Computed values

1. Li3NbS3Te [R3m], -2% biaxial strain in the (0001) plane: DFT (PBEsol) volume 28 Å³/atom
2. Co2 Ir1 Ni9 [P4/mmm]: DFT (r2SCAN) site moments (Co) 2.05 μB, site moments (Ir) 0.73 μB
3. As2 Ba1 Nb1 Rh1 [I-4m2], (100) facet, 12.2 Å slab: DFT (PBEsol) surface energy 1.3 J/m2
4. O3 Pr1 V1 [P2_1/c]: r2SCAN+U bulk modulus 183 GPa